DFT results

## tetragonal BaPdSnSi2 [No. 107], point defect Cd_Pd, 1 in 5
GGA-PBEsol results
density of states within about 0.4 eV of the Fermi energy: 0.314 states/eV per atom

## orthorhombic Ni4SnBiSb2 [No. 25], 2 + 2 superlattice
GGA-PBEsol results
density of states within about 0.4 eV of the Fermi energy: 0.533 states/eV per atom

## TiMo3Si8 [Pm], on the lattice of TiMo3Ge8
GGA-PBEsol results
density of states within about 0.4 eV of the Fermi energy: 0.413 states/eV per atom

## trigonal ordered MoVS1.5Te2.5 [No. 156]
PBEsol+SOC results
density of states within about 0.4 eV of the Fermi energy: 0.394 states/eV per atom
largest single-site spin moment (m_max): 0.722 Bohr magnetons
maximum on-site orbital magnetic moment (absolute value): 0.031 Bohr magnetons

## orthorhombic FePt5 [No. 65], spins alternating (001) planes
r²SCAN results
density of states within about 0.4 eV of the Fermi energy: 0.851 states/eV per atom
largest single-site spin moment (m_max): 3.520 Bohr magnetons

## monoclinic CrAuSe4 [No. 10]
PBEsol+SOC results
density of states within about 0.4 eV of the Fermi energy: 0.237 states/eV per atom
largest single-site spin moment (m_max): 2.840 Bohr magnetons
maximum on-site orbital magnetic moment (absolute value): 0.012 Bohr magnetons

## Nb2Sn [Fmmm]
AM05 results
density of states within about 0.4 eV of the Fermi energy: 0.545 states/eV per atom

## hexagonal Cu2Si [No. 189]
MVS results
density of states within about 0.4 eV of the Fermi energy: 0.234 states/eV per atom